First-principles data

We ran r²SCAN on Li2SnTeO6 [Pnn2] and found that its E_above_hull is 0.0 meV atom⁻¹, its E_coh per atom is 4.32 eV per atom, its density ρ is 5.41 g cm⁻³ and its energy of formation including the spin-orbit interaction is -1.737 eV per atom. We ran r²SCAN on TbRhZn [Pnma] and found that its plasma frequency is 3.94 eV, its Fermi-surface rms average of vF is 4.96 ×10⁵ m/s, its bulk resistivity × electron mean free path is 16.9 ×10⁻¹⁶ Ω m², its minimum unscreened plasma frequency is 2.98 eV, its maximum plasma frequency is 4.57 eV and its resistivity–mean free path product along the best axis is 12.1 ×10⁻¹⁶ Ω m². We ran r²SCAN on Ca3GaAl [Cmcm] and found that its interband imaginary permittivity ε″ at 3 eV is 6.7 and its interband imaginary permittivity ε″ at 5 eV is 4.2. When LaAuAs2 [P4/nmm] is calculated with r²SCAN, the lanthanum 5d occupation number per atom is 2.1, the lanthanum 4f occupation number per atom is 0.2, the mean energy of the filled lanthanum 4f states measured from the Fermi level is -1.52 eV, the gold 5d occupation number per atom is 9.7, the mean energy of the filled gold 5d states measured from the Fermi level is -4.36 eV and the arsenic 4s occupation number per atom is 1.7. When a fluorine dopant on an oxygen site (F_O) in Ra2B5O9I [Pnn2] (4c site at fractional coordinates (0.06, 0.28, 0.42), growth optimized for forming this defect) is calculated with r2SCAN with HSE06 band edges, the defect formation energy of the +1 charge state for EF at the valence band edge is -1.03 eV and the defect formation energy of the -1 charge state for EF at the valence band edge is 8.73 eV. When InSbTe3 [P21/m] is calculated with r2SCAN+rVV10, the average phonon frequency of the In atoms is 91 cm⁻¹, the average phonon frequency of the Sb atoms is 96 cm⁻¹ and the average phonon frequency of the Te atoms is 91 cm⁻¹. We ran PET-OMat-S (machine-learned potential) on Ba2OsN2 [I4/mmm] and found that its G_Hill is 23.05 GPa, its modulus of elasticity (Hill average) is 61.13 GPa, its single-crystal elastic constant C11 is 87.68 GPa, its single-crystal elastic constant C12 is 45.45 GPa, its single-crystal elastic constant C13 is 36.39 GPa and its single-crystal elastic constant C33 is 116.9 GPa. When Cs4BeBi2 [R-3m] is calculated with HSE, the calculated direct gap Eg,dir is 1.319 eV. We ran r2SCAN+U on SrNi(PO4)2 [C2/m] and found that its elastic constant C44 is 52.9 GPa, its elastic constant C55 is 50.8 GPa, its elastic constant C66 is 62.1 GPa, its elastic constant C15 is -19.2 GPa, its elastic constant C25 is -17.8 GPa and its elastic constant C35 is -17.0 GPa. We ran rev-vdW-DF2 on V5Pd [Cmmm] and found that its electronic DOS in a window of about ±0.2 eV centered on the Fermi energy is 0.927 states/eV per atom. We ran r2SCAN+SOC on Hf2Ni2GaSb [I-42d] (remark: The undoped crystal's own electrons and holes change the coefficient by 10 μV/K or more up to 10¹⁹ per cm³ at 600 K and up to 10²⁰ at 900 K, and the second set's often at heavier doping and lower temperature too. Those values, of which some even have their sign reversed, hang on the gap, and on giving electrons and holes the same relaxation time. HSE06 gives these bands a gap of 0.50 eV) and found that its undoped a-axis Seebeck coefficient at 300 K is -317 uV/K, its undoped a-axis Seebeck coefficient at 600 K is -158 uV/K, its undoped a-axis Seebeck coefficient at 900 K is -141 uV/K, its undoped c-axis Seebeck coefficient at 300 K is -10 uV/K, its undoped c-axis Seebeck coefficient at 600 K is -126 uV/K and its undoped c-axis Seebeck coefficient at 900 K is -142 uV/K. When BaPd2Al3 [P6/mmm] is calculated with PET-OMAD-S (machine-learned potential) (remark: without LO-TO splitting), the top zone-centre optical mode is 324 cm⁻¹. When Ba4Au3Br [Cmmm] is calculated with HSE, the calculated bandgap is 0.00 eV. When a lithium dopant on a calcium site (Li_Ca) in Ca2Al2Sn2O9 [Pbcn] is calculated with r2SCAN with HSE06 band edges (remark: further charges may be stable), the full width at half maximum of the emission band at 300 K for electron capture at charge 0 is 0.72 eV. When Bi(0001) on Al2O3(100) (β-gallia structure) is calculated with r2SCAN+rVV10 (remark: this method failed a lab check: a work of adhesion's change between two substrates), the ideal work of separation is 0.29 J/m2 and the min(W_sep, 2γ_metal) is 0.29 J/m2. When Nb15Ru [Pm-3m] is calculated with r²SCAN, the plasma frequency is 6.78 eV, the Fermi-surface rms average of vF is 5.11 ×10⁵ m/s and the bulk resistivity × electron mean free path is 6.17 ×10⁻¹⁶ Ω m². We ran r²SCAN on MgAu(SeO3)2 [C2/m] and found that its Au-projected spin moment magnitude from a calculation with spin-orbit coupling is 0.44 μ_B. When WMoSe3S [P-6m2] is calculated with r2SCAN+rVV10, the B0 is 53 GPa. We ran r2SCAN with HSE06 band edges on a magnesium dopant on an aluminum site (Mg_Al) in ZnAl2Se4 [I-4] (2b site (0, 0, 0.5)) (remark: further charges may be stable) and found that its zero-phonon energy for electron capture at a centre of charge 0 is 2.51 eV, its relaxation energy for electron capture in charge state 0 is 0.57 eV, its average phonon energy for electron capture in charge state 0 is 26 meV, its HR factor S, lower limit (e⁻ capture, charge state 0) is 22.1, its classical electron capture barrier ΔEb (initial charge 0) is 1.64 eV and its PL band maximum ħω_max for radiative capture of a CBM electron in charge state 0 is 1.94 eV. We ran r2SCAN+rVV10 with HSE06 band edges on the tetragonal GeO2(110)/cubic C(110) heterojunction and found that its Ev(GeO2) - Ev(C) is -1.44 eV and its Ec(GeO2) - Ec(C) is -2.99 eV. We ran r²SCAN on Y3BiTe2(105) [Immm] and found that its workfunction is 2.85 eV. When CuMg2GaSe4 [Pmn21] is calculated with DD-RSH-CAM with spin-orbit coupling, the offset of the lowest direct gap above the band gap calculated with DD-RSH-CAM is 0.00 eV. We ran r2SCAN+rVV10 on CsBePaSe4 [P21/m] and found that its E_above_hull is 36 meV atom⁻¹, its E_coh per atom is 4.60 eV per atom, its density ρ is 5.91 g cm⁻³ and its energy of formation including the spin-orbit interaction is -1.415 eV per atom. We ran r²SCAN on Sc3Sn7 [Cmmm] and found that its atomic volume is 23.9 Å³ per atom.